compound  space group  theory  result
Rb2ScAgCl6  P4/mmm  PBEsol  volume of the unit cell (10 atoms) 271.8 Å³; volume per atom 27.18 Å³
monoclinic Mo₄As₃P  C2  PET-OMat-S (machine-learned potential)  cell volume V 254.7 Å³; number of formula units Z 2
hexagonal HfWN₂  P6̄m2  PET-OMat-S (machine-learned potential)  volume of the unit cell (Z = 1) 44.07 Å³
Te3O4  Pmmm  PBE+D3(BJ)  conventional cell volume 303.0 Å³; number of formula units Z 2